Computed values

DFT-PBE gives CuZnAlBi2 (space group Pmmm) a unit cell volume (Z = 1) of 118.8 Å³.